Calculated properties

Eu4Bi2O (I4/mmm, tetragonal) by HSE06 → calculated energy gap for one spin direction 1.29 eV
Ba2AtBr3 (P-4m2, tetragonal) by r2SCAN+rVV10 → atomic volume 40.9 Å³ per atom
AlSn (P-6m2, hexagonal) by r2SCAN → D_calc 5.463 g/cc, mean nearest-neighbour (NN) spacing 2.947 Å, unit cell dimension a 3.206 Å, c-axis lattice parameter 14.93 Å, mean distance between the aluminum site and the 12 closest atoms 3.041 Å
ErP3O9 (Cc, monoclinic) by r2SCAN (remark: 4f levels left out) → energy above the ground-state hull 11 meV atom⁻¹, D_calc 3.57 g/cc
monoclinic wolframite-type copper(II) tungstate (P2/c, monoclinic) by r2SCAN → spacing between the uppermost valence band and the next one of like spin 0.00 eV
Na2RuOsO6 (P2_1/c, monoclinic) by r2SCAN → magnitude of CQ(Ru) 7.68 MHz, highest Ru NQR frequency 2.06 MHz
Ta3Te (P4/nmm, tetragonal) by the RPA on formation and cohesion (on r2SCAN's orbitals) → RPA formation energy -0.18 eV atom⁻¹, RPA atomization energy per atom 6.79 eV atom⁻¹
tetrasodium orthosilicate (Na4SiO4) (P-1, triclinic), at a temperature of 600 K by r2SCAN → upper cut-off frequency enclosing 50% of the integrated spectral thermal conductivity κ(ω) for 100 nm grains 76 cm-1, upper cut-off frequency enclosing 90% of the integrated spectral thermal conductivity κ(ω) for 100 nm grains 257 cm-1
Y2Mg3Pt4 (P21/c) by r2SCAN → EFG Vzz (Y) 1.82 ×10²¹ V/m², Y quadrupolar asymmetry parameter ηQ 0.59
AgGa2AsSe2 (I-4m2, tetragonal) by HSE06 → HSE06 hole complexity factor 1.0, smallest eigenvalue of the HSE06 hole effective mass tensor 0.33 mₑ, HSE06 hole effective mass along the heaviest direction 0.74 mₑ, minimum vertical separation between the two highest valence bands near the VBM (HSE06) 0.13 eV, assured HSE06 complexity factor for holes 1.0, assured hole density-of-states effective mass (HSE06) 0.41 mₑ
K2Yb2BiAs (P4mm, tetragonal) by r2SCAN+rVV10 → in-plane electron effective mass m*ab 0.81 mₑ, effective electron mass in the c direction 0.63 mₑ
eveite Mn2(AsO4)(OH) by r2SCAN+U → average atomic basin volume of manganese from Bader analysis 10.9 Å3, average atomic basin volume of hydrogen from Bader analysis 3.0 Å3, average atomic basin volume of arsenic from Bader analysis 7.8 Å3, average atomic basin volume of oxygen from Bader analysis 15.8 Å3
MgSn4Se5 (I4/m, tetragonal) by HSE06 → calculated bandgap 0.56 eV
Ba2SnSbO6 (Fm-3m, cubic) by MACE-MPA-0 (machine-learned potential) (remark: without LO-TO splitting) → maximum zone-center phonon frequency (no LO-TO splitting) 470 cm-1
SnV4Se8 (F-43m, cubic) by r2SCAN → average atomic basin volume of tin from Bader analysis 22.2 Å3, average atomic basin volume of vanadium from Bader analysis 10.7 Å3, average atomic basin volume of selenium from Bader analysis 28.5 Å3
La3CuGeSe7 (P6_3, hexagonal) by r2SCAN+rVV10 and r2SCAN → average longitudinal optical (LO) phonon energy 22 meV